Calculated properties

We ran vdW-DF3-opt1 on the Hf-Nb compound HfNb$_2$ (P$\bar{6}$m2) and found that its volume of the unit cell (3 atoms) is 56.68 Å³. When Sr2Ca2SnGe (Pmn21) is calculated with PET-OMat-S (machine-learned potential), the volume of the unit cell is 398.4 Å³ and the number of formula units Z is 2. We ran PBEsol on the Rh-Pd compound RhPd$_5$ (P4/mmm) and found that its volume of the unit cell is 86.25 Å³ and its number of formula units Z is 1. When KPb$_2$Cl$_5$ (potassium lead chloride) (P2$_1$/c) is calculated with vdW-DF2, the volume of the unit cell is 954.9 Å³, the number of atoms in the cell is 32 and the volume per atom is 29.84 Å³. We ran r2SCAN on Mo$_{20}$FeSi$_{42}$ (molybdenum iron silicide) (P2) and found that its volume of the unit cell is 834.8 Å³, its number of formula units Z is 1 and its volume per atom is 13.25 Å³. We ran r2SCAN on Hf$_2$Zr$_3$NbN$_6$ (hafnium zirconium niobium nitride) (P$\bar{6}$2m) and found that its volume of the unit cell is 139.9 Å³, its number of atoms in the cell is 12 and its volume per atom is 11.65 Å³. We ran BLYP+D3 on ordered Cd$_{0.5}$Mg$_{0.5}$Cl$_2$ (C2/m) and found that its volume of the unit cell (12 atoms) is 284.6 Å³. When Te$_2$AsPS (C2/m) is calculated with LDA, the volume of the unit cell (20 atoms) is 463.3 Å³. We ran LDA on the Ag-Cu-Sn compound AgCu$_4$Sn (F$\bar{4}$3m) and found that its volume of the unit cell is 322.2 Å³, its number of formula units Z is 4 and its volume per atom is 13.43 Å³. We ran HSE06 on Hf2TiN (Cmmm) and found that its volume of the unit cell is 131.4 Å³ and its number of formula units Z is 2. We ran PBEsol on the Nb-Pd compound Nb$_2$Pd (P4/nmm) and found that its volume of the unit cell is 99.50 Å³, its number of formula units Z is 2 and its volume per atom is 16.58 Å³. We ran MACE-MPA-0 (machine-learned potential) on NiO (nickel oxide) (P4$_2$/mnm) and found that its volume of the unit cell is 102.0 Å³, its number of formula units Z is 4 and its volume per atom is 12.75 Å³. When ordered Ta$_{0.4}$Nb$_{0.6}$N (P$\bar{6}$m2) is calculated with PET-MAD-S 1.6 (machine-learned potential), the volume of the unit cell is 108.5 Å³ and the number of atoms in the cell is 10. We ran PBEsol on the Nb-Pb compound Nb$_5$Pb (Cmmm) and found that its volume of the unit cell is 220.5 Å³ and its number of formula units Z is 2. We ran LAK on CdAlGaSe$_4$ (cadmium aluminum gallium selenide) (I$\bar{4}$) and found that its volume of the unit cell is 381.0 Å³ and its number of formula units Z is 2. When Sb$_3$Se$_2$ (R$\bar{3}$m) is calculated with PBEsol, the volume of the unit cell (hexagonal axes) is 403.8 Å³ and the number of formula units Z is 3.